VCl2 (space group Pnnm); r2SCAN+U+rVV10; volume of the conventional unit cell 125.0 Å³; number of atoms in the cell 6
KDP-type NH6AsO4; LDA; cell volume V 427.7 Å³; number of atoms in the cell 48; volume per atom 8.910 Å³
AlOCl (space group I4/m); r2SCAN; unit-cell volume (Z = 8) 376.6 Å³
SrCO3 (space group R32); PBEsol; unit cell volume (hexagonal axes, Z = 3) 214.9 Å³